thorium nickel telluride Th<sub>2</sub>Ni<sub>2</sub>Te (C2/m, monoclinic) / r2SCAN / volume 24.5 Å³ per atom
magnesium zinc oxide Mg<sub>3</sub>ZnO<sub>4</sub> (Cm, monoclinic), Li<sub>Mg</sub>, Wyckoff site 2a, x = 0.25, y = 0, z = 0.92 / r2SCAN with HSE06 band edges (remark: further charges may be stable) / unpaired electrons (charge 0) 1 / unpaired electrons (charge -1) 0.00
intermetallic TiNi<sub>3</sub> (P2<sub>1</sub>/m, monoclinic) / MEAM (force field) / lowest optical phonon at the zone centre (negative if imaginary) 95.55 cm⁻¹
intermetallic Ta<sub>5</sub>V (Cmmm, orthorhombic) / SevenNet-l3i5 (machine-learned potential) / lowest optical phonon at the zone centre (negative if imaginary) 67.89 cm⁻¹